crystal & symmetry & system & functional & remark & result \\
\hline
ScSnTe & P4/nmm & In replacing Sc, 1 in 8 & mBEEF & - & DOS within ~0.4 eV of E_F 0.483 states/eV per atom \\
O10Rh3V2 & P2_1/c & - & PBEsol+DMFT at 600 K & - & percentage of magnetic-ion-derived states at the poorer edge of the DMFT gap E_g, reported as 0 if E_g is zero or set by a wide band 0.00 %; Z_DMFT 0.84 \\
EuS6Y3 & P2_1/m & - & HSE06 & - & calculated band gap E_g 0.1 eV \\
manganese trifluoride & C2/c & - & r2SCAN+U & - & elastic stiffness constant C44 33.7 GPa; elastic stiffness constant C55 45.3 GPa; elastic stiffness constant C66 11.6 GPa; elastic stiffness constant C15 15.1 GPa; elastic stiffness constant C25 -18.4 GPa; elastic stiffness constant C35 6.5 GPa \\
Ge4MoZr & Cmmm & - & r2SCAN & - & volume per atom 17 A^3/atom \\
Co2ZnZr2 & P4/mbm & - & r2SCAN with spin–orbit coupling & - & magnetocrystalline anisotropy constant -0.68 MJ/m³; anisotropy energy E_ani -0.17 meV per magnetic atom \\
Cu2RbS4V & Ama2 & Mo replacing vanadium & r2SCAN with HSE06 band edges & further charges may be stable & zero-phonon line for hole capture in charge state 0 1.28 eV; reorganisation energy λ for hole capture by a centre of charge 0 0.24 eV; mean phonon energy ħω for hole capture at q = 0 40 meV; S (Huang–Rhys, lower bound) for h⁺ capture at q = 0 6.0; classical barrier ΔE_b for non-radiative hole capture in the 0 charge state 1.16 eV; luminescence band maximum for radiative capture of a hole by the defect with charge 0 1.05 eV \\
BIn2OY6 & Fm-3m & - & r2SCAN & - & bare conduction-electron plasma energy E_p 2.30 eV; lowest plasmon energy 8.83 eV; threshold photon energy ħω_ib for interband absorption 0.72 eV; solar absorptance α_s (opaque) 51 %; daylight transmittance of a 10 nm film 23 %; interband ε_2 averaged over 800–2500 nm 16 \\